Q: What does DFT (r2SCAN) give for TiFeAl₂ (F-43m)?
A: The E_hull is 87 meV/atom, the E_coh is 4.43 eV atom⁻¹, the N(EF) is 0.15 per eV per atom, the γ_band is 1.44 mJ/(mol K²) and the mass density is 4.76 g/cm^3.

Task: estimate the DFT (r2SCAN) result for Na3Li3In2F12 (Ia-3d).
Answer: vib. entropy (50 K) 40 J/(mol K), vib. entropy (100 K) 142 J/(mol K), vib. entropy (200 K) 340 J/(mol K), vib. entropy (298 K) 498 J/(mol K), vib. entropy (600 K) 814 J/(mol K) and vib. entropy (1000 K) 1062 J/(mol K)

Q: What does DFT (r2SCAN) give for Ti₄Ni₁₅Pd (P4/mmm)?
A: The E_hull is 44 meV/atom, the E_coh is 4.97 eV atom⁻¹, the N(EF) is 0.54 per eV per atom, the γ_band is 25.6 mJ/(mol K²) and the mass density is 8.54 g/cm^3.

Q: What does DFT (r2SCAN) give for Yb3Rh3Ga8 (Immm)?
A: The E_hull is 42 meV/atom, the E_coh is 3.92 eV atom⁻¹, the N(EF) is 0.71 per eV per atom, the γ_band is 23.5 mJ/(mol K²), the mass density is 9.25 g/cm^3 and the ΔEf with SOC is -0.710 eV atom⁻¹.

Q: What does r2SCAN+rVV10, harmonic give for LiPbI₃ (lithium lead triiodide) (Cmc2₁)?
A: The upper edge divided by lower edge of the lowest-frequency gap in the r2SCAN phonon spectrum (set to 1 without a gap) is 1.9, the DFT-r2SCAN zero point energy is 19.2 meV/atom and the DFT (r2SCAN) vibrational entropy at T = 298 K is 256.5 J/(mol K).

Task: estimate the PBEsol+DMFT result for CaNiCuSi2 (I-4m2).
Answer: Sommerfeld coefficient γ 6.525 mJ/(mol K²)

Task: estimate the DFT (r2SCAN) result for Hf₃NbZn₈ (P3m1).
Answer: E_hull 12 meV/atom, E_coh 3.37 eV atom⁻¹, N(EF) 0.45 per eV per atom, γ_band 12.8 mJ/(mol K²), mass density 10.1 g/cm^3 and ΔEf with SOC -0.261 eV atom⁻¹

Task: estimate the r2SCAN, quasi-harmonic to first order, at constant pressure, with the electrons' part, if any result for TiCoB (Cmcm).
Answer: r2SCAN-calculated heat capacity Cp at 300 K 58.2 J/(mol K)

Q: What does PET-OMAD-S (machine-learned potential) give for In₄PAsN₂ (P-42m)?
A: The frequency of the lowest Γ-point optical mode (negative values denote imaginary frequencies) is 74.27 1/cm, the mean linear thermal expansivity at 300 K is 5.655 ×10⁻⁶ K⁻¹, the Grüneisen constant γ at 300 K is 0.814, the Cp at 300 K is 175.68 J/(mol K) and the S at 298.15 K is 238.16 J/(mol K).

Task: estimate the r2SCAN+rVV10 result for GaAsSeS₃ (P1).
Answer: isochoric heat capacity CV at T = 50 K 42.6 J/(mol K), isochoric heat capacity CV at T = 100 K 81.0 J/(mol K), isochoric heat capacity CV at T = 200 K 120.0 J/(mol K), isochoric heat capacity CV at T = 298 K 134.4 J/(mol K), isochoric heat capacity CV at T = 600 K 145.8 J/(mol K) and isochoric heat capacity CV at T = 1000 K 148.2 J/(mol K)

Task: estimate the PBEsol+DMFT result for Mo₆IrAl (Pm-3).
Answer: Sommerfeld coefficient γ 18.312 mJ/(mol K²)

Q: What does r2SCAN+rVV10 give for CsNdCdTe3 (Cmcm)?
A: The vib. entropy (50 K) is 66.6 J/(mol K), the vib. entropy (100 K) is 144.0 J/(mol K), the vib. entropy (200 K) is 239.4 J/(mol K), the vib. entropy (298 K) is 297.6 J/(mol K), the vib. entropy (600 K) is 401.4 J/(mol K) and the vib. entropy (1000 K) is 477.6 J/(mol K).